- Ti2Pt9Pd (P4/mmm), Cu substituting for Pt (site 3 of 4), 1 in 18: SG4 energy of substitution 0.50 eV
- R-3c Ni3C(11-23) on P21212 Pd7Se4(100): r²SCAN+rVV10 interfacial work of separation 2.65 J m⁻², smallest cross-interface atomic separation 2.06 Å, work function difference (Ni<sub>3</sub>C minus Pd<sub>7</sub>Se<sub>4</sub>) 0.19 eV
- Ba<sub>3</sub>ZrSn<sub>2</sub>O<sub>9</sub> (No. 164): PET-MAD-S 1.6 (machine-learned potential) average volume per atom 14.4 Å³ per atom
- RuCoAl (No. 216), neutral v<sub>Ru</sub> center, 24-atom simulation cell: PBEsol+DMFT largest lasting magnetic moment of any d shell in the paramagnetic regime 0.924 Bohr magnetons, largest equal-time local magnetic moment of any d shell 1.703 Bohr magnetons
- MgCd6HgTe8 (P1), neutral Hg interstitial, 32-atom cell: DFT-HSE06 calculated maximum gap around the Fermi energy 0.941 eV, calculated energy gap between occupied and unoccupied states 0.941 eV
- YMnTe<sub>3</sub> (No. 11): r²SCAN+rVV10 second-order elastic constant C<sub>11</sub> 67.1 GPa, second-order elastic constant C<sub>12</sub> 30.5 GPa, second-order elastic constant C<sub>13</sub> 37.6 GPa, second-order elastic constant C<sub>22</sub> 88.5 GPa, second-order elastic constant C<sub>23</sub> 40.0 GPa, second-order elastic constant C<sub>33</sub> 109 GPa
- Cs2TlInSb2 (P-1), temperature: 300: Boltzmann equation in r²SCAN+rVV10 average κ<sub>lat</sub> (r2SCAN+vdW, 300 K) 0.58 W/(m·K), lattice thermal conductivity along the least conductive direction at room temperature (BTE, r2SCAN) 0.50 W/(m·K), max/min LTC anisotropy at room temperature (DFT-r2SCAN + BTE) 1.36, ⟨Γ/ω⟩ (phonon BTE, r2SCAN, 300 K) 2.93 %, wave-like tunneling fraction of the lattice thermal conductivity at room temperature from the Boltzmann transport equation with r2SCAN 13.76 %
- BaIBr (No. 62): DFT-PBEsol minimum optical phonon frequency ω<sub>min</sub> at the Γ point (imaginary modes negative) 46.03 cm-1, average electronic part of the relative permittivity 4.326, orientationally averaged refractive index in the long-wavelength limit 2.080
- Fr4CoO4 (C2/m): DFT-HSE06 calculated E<sub>g</sub>^dir 2.52 eV, calculated band-gap energy (incl. SOC) 2.46 eV
- AgRuO4 (I-4): DFT-r2SCAN second-order elastic constant C<sub>16</sub> -0.6 GPa
- 1L palladium disulfide on a tantalum(110) electrode: r²SCAN+rVV10 with HSE06 band edges (remark: the sheet didn't stay whole; this method failed a lab check: a barrier's change between two contacts, against spectra) φ<sub>Bn</sub> 1.325 eV, φ<sub>Bp</sub> 0.912 eV
- HfIrCu (No. 63), under biaxial strain of +1.6% in the (010) plane: DFT-PBEsol minimum optical phonon frequency ω<sub>min</sub> at the Γ point (imaginary modes negative) 82.53 cm-1
- Al2PAs (P3m1), at 2 GPa: mTASK calculated min. direct gap 3.791 eV
- RuPt2Au (R-3m): DFT-r2SCAN quadrupole asymmetry parameter for ruthenium 0.00
- CaCl2·6H2O (P321), (10-11) surface, ending in H over O (out of HO2), H and Cl and, on the other side, ending in H over HO (out of HO2), H, H, O and H: r²SCAN+rVV10 averaged surface energy E<sub>surf</sub> 0.30 J m⁻², mean tensile surface stress τ (in-plane average) 0.4 N/m
- orthorhombic YNiO<sub>3</sub> perovskite: r²SCAN+DMFT at 600 K relative DMFT spectral weight of the magnetic ions at the poorer gap edge (taken as 0 for no gap or a gap set by a wide band) 0.00 %